{"compound": "sodium triniobate (NaNb₃O₈)", "space_group": "C2/c", "method": "HSE", "remark": "without LO-TO splitting", "top zone-centre optical mode [cm^-1]": 922}